With PBEsol, we obtain for BeCu2SiS4 in I-42m, No. 121 (+3% biaxial strain in the (100) plane) an energy relative to the unstrained cell of 10.64 meV/atom and a mean in-plane stress, positive in tension of 3.410 GPa.
Calculations on Ba3SrHf2Se6S2 in C2 with r2SCAN yield a mean electron mass of 1.19 electron masses.
With r²SCAN+rVV10, we obtain for LiMnCl6 in C2/m a volume of 22.1 Å³ per atom.
With r²SCAN+rVV10, we obtain for Sr3Ag8TiNb3O13 in P-1, No. 2 a highest plasma frequency of any direction of 3.97 eV, a plasma frequency along a of 3.83 eV, a plasma frequency along b of 3.84 eV, a root-mean-square Fermi velocity of 7.47 10⁵ m/s, a resistivity times mean free path of 45.6 10⁻¹⁶ Ω m² and a resistivity times mean free path, along the best axis of 27.4 10⁻¹⁶ Ω m².